Calculated properties

Task: estimate the r2SCAN+U result for Ca1 Cr1 F5 (space group No. 14).
Answer: Cr local moment 2.36 μB